Ru2V2CN3 (space group Cmmm) by GGA-PBEsol -> unit cell volume 146.2 Å³, number of formula units Z 2, volume per atom 9.135 Å³
Co₅InAl₄ (space group P4/mmm) by SevenNet-0 (machine-learned potential) -> cell volume V 123.3 Å³, number of formula units Z 1
Pb₄Bi (space group P3̄m1) by GGA-PBEsol -> unit cell volume 150.9 Å³, number of formula units Z 1, volume per atom 30.17 Å³
Ti₅Ge₄ (space group Pnma) by r²SCAN -> cell volume V 574.9 Å³, number of formula units Z 4
In₄NP₂As (space group R3m) by PET-MAD-S 1.6 (machine-learned potential) -> volume of the conventional unit cell (hexagonal axes) 566.2 Å³, number of atoms in the cell 24, volume per atom 23.59 Å³
Ca₂ZrTaO₆ (space group P4/mmm) by r²SCAN -> volume of the conventional unit cell (10 atoms) 133.4 Å³
Hf₂Zr₄GaSb₂ (space group Amm2) by HISS -> conventional cell volume 386.2 Å³, number of formula units Z 2
SrCuAgGeS₃Se (space group P1) by HISS -> unit cell volume (8 atoms) 178.4 Å³